Calculated properties

## wurtzite aluminum nitride (P6<sub>3</sub>mc)
r2SCAN meta-GGA results
magnetic moment: 0.00 μB/formula unit

## hafnium vanadium oxide (Hf<sub>15</sub>VO<sub>32</sub>) (Cm)
r2SCAN meta-GGA results
remark: the magnetic order is undecided
net magnetic moment: 1.00 μB per formula unit

## rubidium silver vanadium oxide (Rb<sub>2</sub>AgVO<sub>4</sub>) (Cmc2<sub>1</sub>)
PBE+U results
magnetic moment: 0.00 μB/formula unit

## lithium silver fluoride (Li<sub>2</sub>Ag<sub>5</sub>F<sub>12</sub>) (P-1)
r2SCAN meta-GGA results
magnetic moment per formula unit: 0.00 μB

## Gd3Pd2Rh4In3 (Imm2)
rev-vdW-DF2+U+SOC results
remark: another spin order may be lower
total magnetic moment per formula unit: 21.43 μB

## C<sub>12</sub>H<sub>12</sub>MnN<sub>10</sub>O<sub>2</sub> (P2<sub>1</sub>/c)
r2SCAN+rVV10 results
magnetic moment: 0.00 μB per formula unit

## RhIr intermetallic (P4/mmm)
r2SCAN meta-GGA results
total magnetic moment: 0.00 μB/formula unit

## AuTaO4 (Cmmm)
r2SCAN meta-GGA results
magnetic moment: 0.00 μB/formula unit